Calculated properties

formula, symmetry, theory, volume of the conventional unit cell [Å³], number of atoms in the cell
monoclinic NiCu2Sn4, "C2/m, No. 12", r²SCAN, 265.3, 14
cubic InPd, "Pm-3m, No. 221", GGA-PBEsol, 34.29, 2